DFT results

FeIrO3 [P63/mmc] by r²SCAN -> cell volume V (10 atoms) 109.3 Å³, volume per atom 10.93 Å³
Ga5AlSb6 [P31m] by PET-OMat-S+D3(BJ) (machine-learned potential) -> unit cell volume (12 atoms) 346.8 Å³
HfZrSi<sub>2</sub>O<sub>8</sub> [I-4m2] by GGA-PBE -> unit cell volume 267.2 Å³, number of formula units Z 2, volume per atom 11.13 Å³
YRu<sub>2</sub>GeSi [I4mm] by r²SCAN -> unit cell volume 170.7 Å³, number of formula units Z 2, volume per atom 17.07 Å³
In<sub>6</sub>AlAs<sub>6</sub>Sb [R3m] by HSE -> cell volume V (hexagonal axes, Z = 3) 1199 Å³
YTaC<sub>2</sub> [R-3m] by GGA-PBEsol -> conventional cell volume (hexagonal axes, Z = 3) 154.1 Å³
Li2WO4 [R-3] by vdW-DF-cx -> volume of the unit cell (hexagonal axes, Z = 18) 1746 Å³, volume per atom 13.86 Å³
Ga<sub>5</sub>SbP<sub>3</sub>As [P1] by GGA-PBE -> unit-cell volume 229.8 Å³, number of formula units Z 1
BaSrCo2O5 [Pmmm] by r2SCAN+U -> volume of the unit cell 118.9 Å³, number of formula units Z 1
Sc6Ru5Ge [Immm] by r²SCAN -> cell volume V 398.6 Å³, number of formula units Z 2
GeSiO<sub>4</sub> [Cmmm] by PET-MAD-S 1.6 (machine-learned potential) -> cell volume V 102.4 Å³, number of formula units Z 2
LiSeS7 [Cm] by HSE06+D3(BJ) -> unit-cell volume 358.0 Å³, number of formula units Z 2
CuMgAs [P63mc] by r²SCAN -> conventional cell volume 117.0 Å³, number of atoms in the cell 6
beta-SnTe by GGA-PBEsol -> conventional cell volume 247.6 Å³, number of formula units Z 4
Sr<sub>2</sub>AlBiO<sub>6</sub> [P4/mmm] by GGA-PBE -> volume of the conventional unit cell (10 atoms) 135.1 Å³, volume per atom 13.51 Å³
La<sub>6</sub>ZnSn<sub>2</sub> [P-62m] by r²SCAN -> unit cell volume (9 atoms) 291.4 Å³, volume per atom 32.38 Å³
Cu<sub>3</sub>TaSe<sub>3</sub>Te [R3m] by AM05+U -> unit cell volume (hexagonal axes) 566.9 Å³, number of atoms in the cell 24
YNbO<sub>4</sub> [P-4m2] by GGA-PBEsol -> unit cell volume (6 atoms) 67.64 Å³
HfTi<sub>4</sub>V<sub>2</sub>N<sub>7</sub> [R3m] by GGA-PBE -> volume of the conventional unit cell (hexagonal axes, Z = 3) 405.5 Å³
AgAlSnS4 [Imma] by r²SCAN -> cell volume V 577.6 Å³, number of formula units Z 4
RuNiCuAl<sub>2</sub> [I4mm] by GGA-PBEsol -> volume of the unit cell 123.2 Å³, number of formula units Z 2
Ga<sub>2</sub>Al<sub>3</sub>N<sub>2</sub>As<sub>3</sub> [Cm] by GGA-PBE -> cell volume V 351.0 Å³, number of formula units Z 2, volume per atom 17.55 Å³
CsCl-type CsI [Pm-3m] by revTPSS -> unit cell volume (2 atoms) 98.14 Å³
LuO2 [P-1] by r2SCAN+rVV10+SOC -> unit cell volume (9 atoms) 110.6 Å³